Computed values

At the DFT-r2SCAN level, SnNi₂Ho₆(011) surface in Immm (top layer Ho, then Ni) shows a work function of 2.99 eV.

At the DFT-r2SCAN level, Sn₃ZnRb(111) surface in Cmcm shows a work function of 2.84 eV.

According to WC, a Te-for-S substitution (TeS) (next to 1 Mo and 2 Nb) in a sheet of MoNbS₂Se₂ (1 out of 12) (remark: doubtful) has a work function of 5.58 eV.

According to DFT (LDA), GaTi₃N(100) surface in P4/mbm (d_slab = 11.3 Å) has a work function of 2.72 eV.

According to DFT-r2SCAN, ordered SrZnGe₀.₅Sn₀.₅(112̄0) surface in P6̄m2 (d_slab = 6.7 Å) has a work function of 3.79 eV.

According to DFT-r2SCAN, Pd₂TbSi₂(001) surface in I4/mmm (top layer a half-occupied layer of Si, then 2 Pd) has a work function of 4.75 eV.

According to DFT-r2SCAN, UThC₂(101̄7) surface in R3̄m has a work function of 2.55 eV.

According to DFT-r2SCAN, L12 GaFe₃(100) surface (top layer 2 Fe, then FeGa) has a work function of 4.62 eV.

According to vdW-DF-cx, CuPdLa₂(010) surface in Amm2 (d_slab = 7.9 Å) has a work function of 2.30 eV.

At the DFT-r2SCAN level, Bi substituting for Te (next to 3 Hf) in a sheet of Hf2TiSe2Te4 (1 in 12) shows a work function of 5.12 eV.

At the DFT-r2SCAN level, the (100) surface of NbFeP in Pnma (ending in Nb over Nb) shows a work function of 3.90 eV.

According to DFT-r2SCAN, CrNb₂ZrC₄(112̄0) surface in R3m (d_slab = 6.3 Å) (remark: doubtful) has a work function of 3.81 eV.

According to DFT-PBEsol, a (10-10) film of La3Pd6Zn2Al (about 10 Å thick (on the ordered crystal's own axes), with Y for the outermost La) (remark: doubtful: the cells may differ in a second way, such as a distortion that only some of them made, so their differences needn't come from the stated change) has a work function of 4.18 eV.

According to DFT-r2SCAN, MnHoSi(100) surface in Pnma (top layer Ho, then Mn) has a work function of 2.42 eV.

At the DFT (LDA) level, NiRu₅Nb₄(100) surface in C2/m (d_slab = 13.4 Å) shows a work function of 3.59 eV.

According to DFT-r2SCAN, Nb₄TiGe₃(101) surface in I4/mcm (d_slab = 11.2 Å) has a work function of 4.09 eV.

According to DFT-r2SCAN, Co₂FeMn(101) surface in P4/mmm (top layer Co, then Mn) has a work function of 4.06 eV.

At the DFT-r2SCAN level, GaCuMn(0001) surface in P6₃/mmc shows a work function of 3.74 eV.

According to r²SCAN+rVV10, Bi₄Ca₁₀O₃(103) surface in I4/mmm (top layer Bi, then Ca) has a work function of 2.93 eV.

At the DFT-r2SCAN level, the (11-20) surface of CsRhSe2 in R3m (3.9 Å film) shows a work function of 2.92 eV.

At the DFT-PBEsol level, PtMo₂Ti₃(110) surface in P4/mmm (d_slab = 6.7 Å) shows a work function of 4.55 eV.

According to DFT-r2SCAN, the (001) surface of Ca3Ir3Zn in Cmcm (ending in Ca over Ir) has a work function of 2.84 eV.

According to DFT-r2SCAN, Ir₃Ba₂O₁₀(100) surface in C2/m (top layer a half-occupied layer of O, then O) has a work function of 4.67 eV.

According to DFT-r2SCAN, Rh₃Y₂Ge(0001) surface in R3̄m (top layer a half-occupied layer of Ge, then Y) has a work function of 3.00 eV.